Task: estimate the HISS result for Cr2FeCoAl8 (#139) (remark: not the ground state).
Answer: net magnetic moment 0.50 μB per atom

Task: estimate the r²SCAN+rVV10 result for CsRb2TcBr8 (#10).
Answer: net magnetic moment 0.00 μB per atom

Q: What does MGGAC give for EuAgSF (#129)?
A: The net magnetic moment is 1.75 μB per atom.

Q: What does r²SCAN give for ordered Ba0.6Ca0.4 (#63)?
A: The net magnetic moment is 0.02 μB per atom.

Q: What does r²SCAN give for Sc3Te2S2 (#12)?
A: The net magnetic moment is 0.00 μB per atom.

Q: What does PBEsol give for SrCuMnGe2 (F222) (F222 order) (remark: not the ground state)?
A: The net magnetic moment is 0.53 μB per atom.

Task: estimate the HSE06 result for thortveitite-type cobalt pyroarsenate (at 15 GPa).
Answer: net magnetic moment 0.55 μB per atom

Q: What does r²SCAN+rVV10 give for CdSiTe3 (#20)?
A: The net magnetic moment is 0.00 μB per atom.